r2SCAN+rVV10 predicts that La8As3Se4S (space group R-3m, no. 166) has an average QTAIM charge of La of 1.60 e, an average QTAIM charge of As of -1.81 e, an average QTAIM charge of Se of -1.46 e and an average QTAIM charge of S of -1.55 e. r2SCAN+U predicts that FeGeF6 (space group P-1, no. 2) has a total magnetic moment per atom of 0.00 Bohr magnetons per atom. r2SCAN with HSE06 band edges gives a substitutional La impurity at the Sr site (La_Sr) in Be2SrN2 (space group I4/mcm, no. 140) a charge-state transition level (0/+) referenced to the VBM of 3.02 eV and a donor ionization energy (0/+) of 0.04 eV. SevenNet-l3i5 (machine-learned potential) predicts that ZrLu2O5 (space group C2/c, no. 15) has a cell volume per atom of 13.9 Å^3/atom. r2SCAN+U gives Cr2WF8 (space group P-1) an electron effective mass for density of states calculations of 27 m0, an effective density of states in the conduction band at room temperature of 3.4e+21 per cm³, an E(next same-spin CB) − E(lowest CB) of 0.69 eV, a hole effective mass mh* of 16 m0, a mh* (DOS) of 17 m0 and a valence band effective density of states Nv at room temperature of 1.7e+21 per cm³. r2SCAN+rVV10 predicts that β-Al2Te3 has an energy cost of exfoliation per unit area (ΔE_exf) of 13.8 meV/Å². r²SCAN gives TiBa2O4 (space group I4/mmm, no. 139) an electron effective mass for density of states calculations of 2.0 m0, an effective density of states in the conduction band at room temperature of 7.3e+19 per cm³, an E_CB2 − E_CB1 of 0.83 eV, a hole effective mass mh* of 1.5 m0, a mh* (DOS) of 3.7 m0 and a valence band effective density of states Nv at room temperature of 1.8e+20 per cm³. r²SCAN predicts that Au16Y15Sb (space group Fm-3m, no. 225) has a formation enthalpy of -0.90 eV/atom. r²SCAN predicts that Co3HfB2 (space group P6/mmm, no. 191) has a Hf 5d projected DOS at the Fermi level (states/eV per Hf atom) of 0.16, a Co 3d projected DOS at the Fermi level (states/eV per Co atom) of 0.46 and a B 2p projected DOS at the Fermi level (states/eV per B atom) of 0.13. r²SCAN gives HfZr8 (space group P6/mmm) a bulk modulus B0 of 100 GPa. PET-MAD-S 1.6 (machine-learned potential) predicts that Sn2GeC5 (space group Amm2, no. 38) has a cell volume per atom of 12.3 Å^3/atom. r²SCAN predicts that MoAmO4Br (space group P-1, no. 2) has a cell volume per atom of 18.7 Å^3/atom. r2SCAN + spin-orbit coupling gives Ba4BiSbO (space group I4mm) (remark: The undoped crystal's own electrons and holes change the coefficient by 10 μV/K or more up to 10¹⁹ per cm³ at 900 K, and the second set's often at heavier doping and lower temperature too. Those values hang on the gap, and on giving electrons and holes the same relaxation time. r2SCAN usually makes a gap too narrow. HSE06 gives these bands a gap of 0.70 eV) an intrinsic Seebeck coefficient at 600 K of -24 μV/K and an intrinsic Seebeck coefficient at 900 K of -36 μV/K. r2SCAN+rVV10 predicts that ZnF6 (space group P-1, no. 2) has a maximum phonon frequency of 882 cm⁻¹ and a frequency of the uppermost LO branch as q → 0 of 878 cm⁻¹. r²SCAN predicts that Al4Si3GeO14 (space group R-3m) has a direction-averaged hole mass mh (harmonic mean) of 1.205 m0 and a median optical transition energy E_med of 12.83 eV. HSE06 gives Sn2AgScSe4 (space group P2/m, no. 10) a theoretical maximum bandgap in the neighbourhood of the Fermi energy of 0.688 eV and a theoretical gap between the highest occupied and lowest unoccupied levels of 0.688 eV.